First-principles data

We ran r2SCAN on hexagonal zinc sulphide and found that its cell volume V (4 atoms) is 78.36 Å³.
We ran r2SCAN+SOC on rock salt cadmium sulphide [No. 225] and found that its conventional cell volume is 162.7 Å³, its number of formula units Z is 4 and its volume per atom is 20.33 Å³.
We ran r2SCAN on AlPt₂ [No. 62] and found that its unit cell volume is 175.1 Å³ and its number of formula units Z is 4.
When TiV2O4 [Fd-3m] is calculated with r2SCAN+U, the unit cell volume is 618.8 Å³ and the number of atoms in the cell is 56.
We ran r2SCAN on Ga₃Os [No. 136] and found that its cell volume (16 atoms) is 285.3 Å³.
When Hf₃O₈Zr [No. 115] is calculated with PBEsol, the cell volume is 130.4 Å³ and the number of formula units Z is 1.
When Ni3GaTe2 [P63/mmc] is calculated with r2SCAN, the cell volume (12 atoms) is 224.5 Å³ and the volume per atom is 18.71 Å³.
We ran rev-vdW-DF2 on magnesium telluride [No. 62] and found that its cell volume V (Z = 4) is 268.2 Å³.
We ran HSE06 on CaInAsO [P63mc] and found that its conventional cell volume (Z = 2) is 171.4 Å³.
We ran r2SCAN on Cu₂In₂MgS₅ [No. 122] and found that its unit cell volume is 1714 Å³, its number of formula units Z is 8 and its volume per atom is 21.43 Å³.
We ran vdW-DF on rock salt zirconium nitride [No. 225] and found that its volume of the unit cell is 100.2 Å³ and its number of formula units Z is 4.
When AlGaO₈V₂ [No. 3] is calculated with r2SCAN, the unit cell volume is 112.3 Å³ and the number of formula units Z is 1.
When In₂LaPt₂ [No. 139] is calculated with r2SCAN, the unit cell volume (10 atoms) is 226.4 Å³.
We ran LDA on lithium azide [No. 166] and found that its unit cell volume (hexagonal axes) is 122.9 Å³ and its number of atoms in the cell is 12.
We ran r2SCAN+U+rVV10 on CrSO₄·5H₂O [No. 2] and found that its cell volume V (Z = 2) is 360.4 Å³.
We ran r2SCAN+rVV10 on CrNa₃Te₆Ti₂ [No. 12] and found that its unit cell volume (Z = 2) is 636.5 Å³.
We ran PBEsol on bismuth tantalate [No. 8] and found that its cell volume is 181.5 Å³ and its number of formula units Z is 2.
When CoHo₄LiO₈ [No. 12] is calculated with r2SCAN+U, the volume of the conventional unit cell (Z = 2) is 311.9 Å³ and the volume per atom is 11.14 Å³.
We ran PET-OMAD-S (machine-learned potential) on HgZnS2 [P63mc] and found that its volume of the conventional unit cell is 176.7 Å³, its number of atoms in the cell is 8 and its volume per atom is 22.09 Å³.
We ran PBE on BaHfO₆Sc₂ [No. 155] and found that its conventional cell volume (hexagonal axes) is 407.0 Å³, its number of atoms in the cell is 30 and its volume per atom is 13.57 Å³.
We ran r2SCAN on Ca₂LuSe₃ [No. 164] and found that its unit cell volume (6 atoms) is 146.6 Å³ and its volume per atom is 24.43 Å³.
When InO₂V [No. 12] is calculated with r2SCAN+U, the unit cell volume is 103.9 Å³ and the number of atoms in the cell is 8.
We ran r2SCAN on AgAu2CuIn2 [P3m1] and found that its unit cell volume is 108.1 Å³, its number of atoms in the cell is 6 and its volume per atom is 18.02 Å³.
When Co₂NiPdZr₂ [No. 12] is calculated with PBEsol, the volume of the unit cell (12 atoms) is 169.9 Å³ and the volume per atom is 14.16 Å³.